formula  symmetry  system  method  remark  result
tetragonal DyPS₄  #142  S-site N, Wyckoff position 32g (0.07, 0.0, 0.84), chemical potential limit giving the lowest defect formation energy  r2SCAN with HSE06 band edges  -  defect formation energy at the valence band maximum (q = +2) 1.85 eV; defect formation energy at the valence band maximum (q = +1) 1.81 eV; defect formation energy at the valence band maximum (q = 0) 2.26 eV; defect formation energy at the valence band maximum (q = -1) 3.11 eV
monoclinic RbGaCr₂O₈  #12  H interstitial, in equilibrium with the host's decomposition products  r2SCAN with HSE06 band edges  -  defect formation energy at the valence band maximum (q = +1) -1.23 eV; defect formation energy at the valence band maximum (q = 0) 1.02 eV; defect formation energy at the valence band maximum (q = -1) 4.36 eV
Hg2Ge2AsP3  C2  interstitial H, in the growth that favours it most  r2SCAN with HSE06 band edges  -  defect formation energy at the valence band maximum (q = +1) 0.76 eV; defect formation energy at the valence band maximum (q = 0) 1.25 eV
rhombohedral Bi₂GeS₄  #166  vacant Bi site, growth conditions giving the lowest defect formation energy  r2SCAN+rVV10 with HSE06 band edges  further charges may be stable; By its imaginary polar vibration the perfect crystal would distort at 0 K, and these numbers are for the undistorted form  defect formation energy at the valence band maximum (q = +3) 0.39 eV; defect formation energy at the valence band maximum (q = +2) 0.80 eV; defect formation energy at the valence band maximum (q = +1) 1.25 eV; defect formation energy at the valence band maximum (q = 0) 2.41 eV; defect formation energy at the valence band maximum (q = -3) 2.52 eV
monoclinic SrMgP₃O₂N₅  #14  N-site S, site 4e, (x, y, z) = (0.01, 0.7, 0.8), μ limit with the lowest defect E_form  r2SCAN with HSE06 band edges  -  defect formation energy at the valence band maximum (q = +1) 0.13 eV; defect formation energy at the valence band maximum (q = 0) 4.17 eV; defect formation energy at the valence band maximum (q = -1) 7.86 eV
hexagonal Y2O2S  P-3m1  N on S's site, in the growth that favours it most  r2SCAN with HSE06 band edges  -  defect formation energy at the valence band maximum (q = +1) 1.69 eV; defect formation energy at the valence band maximum (q = 0) 2.52 eV; defect formation energy at the valence band maximum (q = -1) 4.03 eV
orthorhombic BeGeN₂  #33  N-site O, 4a site (0.07, 0.12, 0.37), in equilibrium with the host's decomposition products  r2SCAN with HSE06 band edges  -  defect formation energy at the valence band maximum (q = +1) -0.52 eV; defect formation energy at the valence band maximum (q = 0) 3.39 eV; defect formation energy at the valence band maximum (q = -1) 6.71 eV
YSbSe3  P21/m  interstitial Sb, in the growth that favours it most  r2SCAN+rVV10 with HSE06 band edges  further charges may be stable  defect formation energy at the valence band maximum (q = +3) -0.31 eV; defect formation energy at the valence band maximum (q = +2) 0.85 eV; defect formation energy at the valence band maximum (q = +1) 1.04 eV; defect formation energy at the valence band maximum (q = 0) 1.69 eV; defect formation energy at the valence band maximum (q = -1) 2.58 eV
rhombohedral ScSbSe₃  #160  Se-site N, Wyck. 3a, frac. coords. 0 0 0.38, most defect-favoring growth limit  r2SCAN+rVV10 with HSE06 band edges  -  defect formation energy at the valence band maximum (q = 0) 2.13 eV; defect formation energy at the valence band maximum (q = -1) 2.14 eV
monoclinic Sc₂S₃  #12  vacant S site, Wyckoff position 4i (0.26, 0, 0.76), at the chemical potential limit that most favours the defect  r2SCAN with HSE06 band edges  further charges may be stable  defect formation energy at the valence band maximum (q = +2) -1.19 eV; defect formation energy at the valence band maximum (q = +1) 0.67 eV; defect formation energy at the valence band maximum (q = 0) 2.57 eV
orthorhombic Mg₃WN₄  #31  N antisite on the W site, growth conditions giving the lowest defect formation energy  r2SCAN with HSE06 band edges  -  defect formation energy at the valence band maximum (q = +3) 3.70 eV; defect formation energy at the valence band maximum (q = +2) 4.70 eV; defect formation energy at the valence band maximum (q = 0) 7.77 eV; defect formation energy at the valence band maximum (q = -1) 10.38 eV
alpha-Bi₂O₂(SeO₃)  -  native O interstitial, growth conditions giving the lowest defect formation energy  r2SCAN+rVV10 with HSE06 band edges  further charges may be stable  defect formation energy at the valence band maximum (q = -1) 3.75 eV
Sr3Al3Ge2SbO14  P321  Sr vacancy, in the growth that favours it most  r2SCAN with HSE06 band edges  further charges may be stable  defect formation energy at the valence band maximum (q = 0) 5.18 eV; defect formation energy at the valence band maximum (q = -1) 5.79 eV; defect formation energy at the valence band maximum (q = -2) 7.95 eV
monoclinic MgGa₄O₇  #15  O-site N, Wyckoff position 8f (0.2, 0.44, 0.06), at the chemical potential limit most favorable to the defect  r2SCAN with HSE06 band edges  further charges may be stable  defect formation energy at the valence band maximum (q = 0) 2.32 eV; defect formation energy at the valence band maximum (q = -1) 4.55 eV
rock salt PbSe  #225  Pb antisite on the Se site, growth conditions giving the lowest defect formation energy  r2SCAN+rVV10 with HSE06 band edges  further charges may be stable  defect formation energy at the valence band maximum (q = -2) 2.69 eV
1T-HfS2  P-3m1  Al on Hf's site, in the growth that favours it most  r2SCAN+rVV10 with HSE06 band edges  further charges may be stable  defect formation energy at the valence band maximum (q = +1) 1.54 eV; defect formation energy at the valence band maximum (q = 0) 1.54 eV; defect formation energy at the valence band maximum (q = -1) 1.72 eV
Ruddlesden-Popper Sr2TiO4  I4/mmm  interstitial Sr, in the growth that favours it most  r2SCAN with HSE06 band edges  further charges may be stable  defect formation energy at the valence band maximum (q = +2) -2.96 eV; defect formation energy at the valence band maximum (q = 0) 4.06 eV
wolframite-type MgWO₄  -  vacant Mg site, growth conditions giving the lowest defect formation energy  r2SCAN with HSE06 band edges  further charges may be stable  defect formation energy at the valence band maximum (q = +3) 1.01 eV; defect formation energy at the valence band maximum (q = +2) 1.73 eV; defect formation energy at the valence band maximum (q = +1) 3.11 eV; defect formation energy at the valence band maximum (q = 0) 4.58 eV; defect formation energy at the valence band maximum (q = -1) 5.54 eV; defect formation energy at the valence band maximum (q = -2) 6.90 eV
tetragonal ordered MgTe₀.₂₅Se₀.₅S₀.₂₅  #115  Se antisite on the S site, growth conditions giving the lowest defect formation energy  r2SCAN+rVV10 with HSE06 band edges  Its formation energy is below zero at every Fermi level, so either the crystal takes up this defect in bulk, or a competing phase that would limit it isn't listed  defect formation energy at the valence band maximum (q = 0) -0.16 eV
trigonal CaAs₂O₆  #162  O-site F, growth conditions giving the lowest defect formation energy  r2SCAN with HSE06 band edges  further charges may be stable  defect formation energy at the valence band maximum (q = +1) -2.27 eV; defect formation energy at the valence band maximum (q = 0) 2.21 eV; defect formation energy at the valence band maximum (q = -1) 6.69 eV
rhombohedral Si₅O(PO₄)₆  #148  O-site S, Wyckoff position 18f (0.02, 0.82, 0.41), at the chemical potential limit most favorable to the defect  r2SCAN with HSE06 band edges  further charges may be stable  defect formation energy at the valence band maximum (q = +1) -0.06 eV; defect formation energy at the valence band maximum (q = 0) 0.92 eV
TlCd(NO2)3  R3  Cd on Tl's site, in equilibrium with the phases into which the crystal would decompose  r2SCAN with HSE06 band edges  -  defect formation energy at the valence band maximum (q = +1) -0.28 eV; defect formation energy at the valence band maximum (q = 0) 2.31 eV; defect formation energy at the valence band maximum (q = -1) 5.10 eV
CaAl2Si2-type BaCd₂As₂  -  As antisite on the Cd site, growth conditions giving the lowest defect formation energy  r2SCAN+rVV10 with HSE06 band edges  further charges may be stable  defect formation energy at the valence band maximum (q = +1) 0.76 eV; defect formation energy at the valence band maximum (q = 0) 1.74 eV
cubic DyPdBi  #216  vacant Pd site, growth conditions giving the lowest defect formation energy  r2SCAN with HSE06 band edges  -  defect formation energy at the valence band maximum (q = 0) 0.47 eV